With r2SCAN, we obtain for Os3CoY2Si4 [P-4m2, tetragonal] a unit cell volume (Z = 1) of 161.9 Å³ and a volume per atom of 16.19 Å³. Calculations on FeB2 [P63/mmc] with r2SCAN yield a conventional cell volume (Z = 2) of 45.54 Å³. Calculations on CoPt2HfSi4 [Pm, monoclinic] with LAK yield a unit cell volume (8 atoms) of 123.7 Å³ and a volume per atom of 15.47 Å³. With r2SCAN, we obtain for Mo3NaS3 [P63/m, hexagonal] a cell volume V of 272.7 Å³ and a number of atoms in the cell of 14. With r2SCAN, we obtain for O2Zn2F5 [Cmmm, orthorhombic] a unit cell volume of 205.9 Å³, a number of atoms in the cell of 18 and a volume per atom of 11.44 Å³. With MACE-MPA-0 (machine-learned potential), we obtain for ZnCa4O5 [I4, tetragonal] a unit cell volume of 267.8 Å³, a number of formula units Z of 2 and a volume per atom of 13.39 Å³. Calculations on K6PbI8 [Fm-3m] with r2SCAN+rVV10 yield a conventional cell volume of 2708 Å³ and a number of formula units Z of 4. With r2SCAN+U, at 300 K with vibrations, we obtain for uraninite (UO2) a unit cell volume (Z = 4) of 166.8 Å³ and a volume per atom of 13.90 Å³. Calculations on Sr2SnTiO6 [Amm2] with MACE-MPA-0 (machine-learned potential) yield a volume of the conventional unit cell of 263.4 Å³ and a number of formula units Z of 2. With HSE06, we obtain for ErCuO2 [I41/amd] a cell volume V of 206.6 Å³, a number of atoms in the cell of 16 and a volume per atom of 12.91 Å³. With rVV10, we obtain for OsF2I2 [Cmmm, orthorhombic] a volume of the unit cell (Z = 2) of 230.7 Å³. With r2SCAN, we obtain for Ga2In3B2P7 [R3m, rhombohedral] a conventional cell volume (hexagonal axes) of 843.0 Å³ and a number of formula units Z of 3. With PBEsol, we obtain for Ga2CuRh3 [P-3m1, trigonal] a volume of the unit cell of 78.40 Å³, a number of formula units Z of 1 and a volume per atom of 13.07 Å³. With HSEsol, we obtain for NiLa2Sb [Pnma, orthorhombic] a unit-cell volume of 428.2 Å³ and a number of atoms in the cell of 16. With r2SCAN, we obtain for ordered Mg0.75Zn0.25Se [Pmn21, orthorhombic] a cell volume V (16 atoms) of 406.7 Å³ and a volume per atom of 25.42 Å³. Calculations on VNiRb2Cl6 [Fm-3m, cubic] with r2SCAN+rVV10 yield a volume of the conventional unit cell (Z = 4) of 936.0 Å³.